{"compound": "SrNb(BO3)2", "space_group": "P-1", "method": "DFT-r2SCAN", "effective DOS Nv (T = 300 K) [per cm³]": 3.9e+20}
{"compound": "Ca7Rh2Au2", "space_group": "Imm2", "method": "DFT-r2SCAN", "C44 [GPa]": 19.0, "C55 [GPa]": 26.9, "C66 [GPa]": 27.6}